Q: What does r2SCAN meta-GGA give for tetragonal yttrium niobium vanadium oxide (Y7NbV8O32) (I-4)?
A: The conventional cell volume is 1109 Å³, the number of atoms in the cell is 96 and the volume per atom is 11.55 Å³.

Q: What does DFT-LDA give for 2H-SnS2?
A: The unit cell volume (Z = 1) is 65.11 Å³.

Q: What does BEEF-vdW give for La2Pd4Zn3Hg (C222)?
A: The volume of the unit cell is 424.3 Å³ and the number of formula units Z is 2.

Task: estimate the PET-OMat-S (machine-learned potential) result for rhombohedral intermetallic CoCuSn6 (R-3).
Answer: unit cell volume (hexagonal axes, Z = 3) 565.7 Å³

Q: What does PBE0 give for Cs4TlPb2BiF12 (P-1)?
A: The volume of the unit cell (Z = 1) is 464.0 Å³.

Q: What does PET-OMat-S (machine-learned potential) give for ScPt5Sb (P4/mmm)?
A: The cell volume is 123.7 Å³ and the number of formula units Z is 1.

Task: estimate the HSEsol result for Cr5B3 (I4/mcm).
Answer: unit cell volume 289.9 Å³ and number of atoms in the cell 32

Task: estimate the r2SCAN meta-GGA result for hexagonal intermetallic Li5Pt (P6/mmm).
Answer: unit-cell volume 90.06 Å³, number of atoms in the cell 6 and volume per atom 15.01 Å³

Q: What does PW91 give for tetragonal hafnium zirconium oxide (HfZr3O8) (P-4m2)?
A: The unit cell volume is 174.5 Å³ and the number of atoms in the cell is 12.

Task: estimate the r2SCAN+U result for Rb3LiMn2ScF11 (Fmmm).
Answer: volume of the unit cell 2053 Å³ and number of atoms in the cell 144

Task: estimate the SOGGA11 result for orthorhombic mercury zinc sulfide (Hg3ZnS4) (Amm2).
Answer: cell volume V 427.5 Å³ and number of formula units Z 2

Task: estimate the PET-OMat-S (machine-learned potential) result for AlInN2 (R-3m).
Answer: cell volume V (hexagonal axes, 24 atoms) 256.9 Å³

Task: estimate the SevenNet-0 (machine-learned potential) result for diamond cubic Si (Fd-3m).
Answer: volume of the unit cell (8 atoms) 163.1 Å³

Task: estimate the vdW-DF-cx result for tetragonal intermetallic NbMo2Au2 (I4/mmm).
Answer: volume of the conventional unit cell (10 atoms) 164.1 Å³

Task: estimate the PET-OMAD-S (machine-learned potential) result for cubic intermetallic Au3Ga (Pm-3m).
Answer: unit cell volume 66.81 Å³ and number of atoms in the cell 4

Q: What does Stillinger-Weber (force field) give for tetragonal cadmium zinc telluride (CdZnTe2) (P-4m2)?
A: The cell volume V is 248.5 Å³ and the number of formula units Z is 2.

Task: estimate the r2SCAN meta-GGA result for tetragonal intermetallic Ti4Nb4Re4Hg3 (I4/mmm).
Answer: volume of the unit cell 516.0 Å³ and number of atoms in the cell 30

Task: estimate the r2SCAN meta-GGA result for tetragonal intermetallic ZrAlSn (P4/nmm).
Answer: unit cell volume (Z = 2) 127.0 Å³ and volume per atom 21.16 Å³

Task: estimate the DFT (PBE) result for monoclinic B3Al2Sb5 (C2).
Answer: cell volume V 452.7 Å³ and number of atoms in the cell 20

Task: estimate the PET-OMAD-S (machine-learned potential) result for tetragonal gallium aluminum phosphide (GaAlP2) (P-4m2).
Answer: unit-cell volume 81.17 Å³ and number of formula units Z 1

Task: estimate the SevenNet-l3i5 (machine-learned potential) result for hexagonal intermetallic Zr3Au3Cu2 (P-62m) (remark: doubtful: it relaxed to a cell whose proportions differ from the given one's by over 8%).
Answer: unit-cell volume (Z = 1) 147.1 Å³

Q: What does r2SCAN meta-GGA give for orthorhombic intermetallic NiCu3 (Cmmm)?
A: The unit cell volume (8 atoms) is 89.60 Å³ and the volume per atom is 11.20 Å³.

Q: What does HSE06 hybrid DFT give for MgZn2S3 (P63mc)?
A: The cell volume (12 atoms) is 248.6 Å³.

Task: estimate the PBEsol+D3(BJ) result for tetragonal Ca3PClBr2 (P4/mmm).
Answer: volume of the unit cell (7 atoms) 183.9 Å³

Task: estimate the r2SCAN meta-GGA result for Li2CdGeS4 (Pmn21).
Answer: unit-cell volume (Z = 2) 341.3 Å³

Task: estimate the rev-vdW-DF2 result for monoclinic InSbS (Pm).
Answer: volume of the conventional unit cell (Z = 2) 184.2 Å³

Task: estimate the r2SCAN+rVV10 result for triclinic Cl6O4F8 (P-1).
Answer: cell volume 314.3 Å³ and number of atoms in the cell 18

Task: estimate the SevenNet-0 (machine-learned potential) result for tetragonal intermetallic MgTaOs2 (P4/mmm) (remark: doubtful: it relaxed to a cell whose proportions differ from the given one's by over 8%).
Answer: unit cell volume (4 atoms) 66.19 Å³ and volume per atom 16.55 Å³

Q: What does HSE06 hybrid DFT give for wurtzite InP (P63mc)?
A: The volume of the unit cell (4 atoms) is 102.8 Å³.

Task: estimate the r2SCAN+rVV10 result for TlPbDyBr6 (P-31c).
Answer: unit cell volume (18 atoms) 663.3 Å³ and volume per atom 36.85 Å³

Task: estimate the r2SCAN meta-GGA result for tetragonal intermetallic Rh2ZnGa (P4/mmm).
Answer: cell volume (4 atoms) 53.44 Å³ and volume per atom 13.36 Å³

Q: What does DFT-LDA give for trigonal AlGeO3 (P-31m)?
A: The unit cell volume is 115.2 Å³, the number of formula units Z is 2 and the volume per atom is 11.52 Å³.